Simulation summary

Q: What does GGA-PBE give for Mn5O4(OH)4Br2 (space group Cm)?
A: The net magnetization is 0.16 μB per atom.

Q: What does rev-vdW-DF2 give for half-Heusler LiMgSb?
A: The net magnetization is 0.00 μB per atom.

Task: estimate the r²SCAN+rVV10 result for Pd3Cd2Se2 (space group R-3m).
Answer: net magnetization 0.00 μB per atom

Task: estimate the r²SCAN+D4 result for P4Se4 (space group C2/c).
Answer: net magnetization 0.00 μB per atom

Task: estimate the r²SCAN result for LaRh2As2 (space group P4/nmm).
Answer: net magnetization 0.00 μB per atom

Task: estimate the HSE result for LuCuOSe (space group P4/nmm).
Answer: net magnetization 0.00 μB per atom

Task: estimate the r²SCANh result for NaNbMoO6 (space group P21).
Answer: net magnetization 0.00 μB per atom

Q: What does GGA-PBE give for Ba3EuTe4 (space group Pm-3m)?
A: The net magnetization is 0.00 μB per atom.

Task: estimate the r²SCAN result for Ba2HgAs2 (space group Pmmn).
Answer: net magnetization 0.00 μB per atom

Task: estimate the HSE result for CaCuP (space group P63/mmc).
Answer: net magnetization 0.00 μB per atom

Task: estimate the r²SCAN result for Na5Pb3Sb (space group P63/mcm).
Answer: net magnetization 0.00 μB per atom

Task: estimate the PBE+U result for MgV2O4 (space group P21/c).
Answer: net magnetization 0.00 μB per atom

Q: What does r²SCAN+U give for NaMnF3 (space group R3c)?
A: The net magnetization is 0.00 μB per atom.

Q: What does rev-vdW-DF2 give for PtBr2 (space group Pnnm)?
A: The net magnetization is 0.00 μB per atom.

Task: estimate the r²SCAN result for BaScCu8 (space group R3m).
Answer: net magnetization 0.00 μB per atom

Q: What does r²SCAN give for ZnO (space group F-43m)?
A: The net magnetization is 0.00 μB per atom.
Experimentally, ZnO (P63mc) has a saturation moment per atom of 0.0045 μB (298 K, defect-induced magnetism, 480 nm thick film, maximum versus thickness; bulk is diamagnetic, SQUID magnetometry).

Q: What does r²SCAN give for LaAu3In4 (space group P4/nmm)?
A: The net magnetization is 0.00 μB per atom.

Task: estimate the r²SCAN result for ThU2O6 (space group Immm).
Answer: net magnetization 0.00 μB per atom

Task: estimate the r²SCAN+rVV10 result for Al(OH)3 (space group Cc).
Answer: net magnetization 0.00 μB per atom

Task: estimate the r²SCAN result for Ba3Pt3F16 (space group P-1).
Answer: net magnetization 0.00 μB per atom

Q: What does r²SCAN give for Co2BiTe (space group P-6m2)?
A: The net magnetization is 0.69 μB per atom.

Task: estimate the GGA-PBE result for Hf2FeCoSb2 (space group P-4m2).
Answer: net magnetization 0.17 μB per atom

Q: What does r²SCAN give for cubic BaSnO3 (space group Pm-3m)?
A: The net magnetization is 0.00 μB per atom.

Q: What does r²SCAN give for BaSrTaMoO6 (space group P63/mmc)?
A: The net magnetization is 0.00 μB per atom.